Calculated properties

[HSE] Na₃GeTe₃ [No. 14]: calculated least direct gap = 2.06 eV, calculated band gap with spin-orbit coupling = 1.99 eV, calculated least direct gap with spin-orbit coupling = 2.00 eV
[r²SCAN] MoRuHg [No. 107], in the unit cell of MoRuAu: density of states within about 0.2 eV of the Fermi level = 0.561 states/eV per atom, mean Fermi velocity = 3.536 10⁵ m/s